First-principles data

Within QSGW, cubic CsCaCl3 (at the r2SCAN+rVV10 geometry) is found to have a theoretical band gap of 9.77 eV.

TiCu5Ga2 (P4/mmm) was studied in DFT (r2SCAN), where its reflectance (450 nm) equals 53 %, its reflectance (550 nm) equals 49 %, its reflectance (633 nm) equals 47 % and its reflectance (650 nm) equals 48 %.

Al1 Au4 Zr5 (P4/mmm) was studied in DFT (r2SCAN), where its formation energy equals -0.52 eV per atom.

B4 Pt1 Y1 (I4/mmm) was studied in DFT (r2SCAN) (remark: metallic, and in good metals electrons carry most of the heat), where its bulk over shear modulus equals 1.62, its longitudinal sound speed equals 6.80 km/s, its transverse sound speed equals 3.96 km/s, its mean sound speed equals 4.39 km/s, its Debye temperature equals 586 K and its minimum lattice thermal conductivity equals 1.6 W/(m K).

Within DFT (r2SCAN), Ag1 Au1 F4 (I4/mcm) is found to have a gap slope with pressure of -73.5 meV/GPa, a theoretical gap slope with log volume of 3.79 eV, a theoretical least direct gap slope with log volume of 3.77 eV and a hydrostatic bulk modulus of 51.6 GPa.

Within DFT (r2SCAN), quadruple perovskite CaCu3Ru4O12 is found to have an elastic constant (C11) of 418 GPa, an elastic constant (C12) of 147 GPa and an elastic constant (C44) of 79.9 GPa.

Within DFT (r2SCAN), Co2 P1 Si1 Y1 (I4mm) is found to have a mean Bader basin volume (Y) of 13.9 Å³, a mean Bader basin volume (Co) of 12.6 Å³, a mean Bader basin volume (Si) of 14.2 Å³ and a mean Bader basin volume (P) of 17.3 Å³.

Within DFT (r2SCAN), As2 Cu1 Y2 (P63/mmc) is found to have a states at the Fermi level per eV per atom of its element (Y 4d) of 0.65, a states at the Fermi level per eV per atom of its element (Cu 3d) of 0.045, a states at the Fermi level per eV per atom of its element (As 4s) of 0.002 and a states at the Fermi level per eV per atom of its element (As 4p) of 0.048.

Al3 H6 K1 O14 S2 (R-3m) was studied in optB88-vdW, where its bulk modulus equals 67 GPa.

Within r2SCAN+rVV10, Zr(10-10) deposited on Li2ZrF6(10-11) is found to have a shortest distance across of 2.19 Å and an interface dipole of 0.01 eV.

Within DFT (r2SCAN), Ce4 N5 Th1 (I4/m) is found to have a states at Fermi level with spin-orbit coupling of 0.74 per eV per atom.

InSbTe3 (Cmc21) was studied in r2SCAN+D3(BJ), where its formation energy equals -0.26 eV per atom.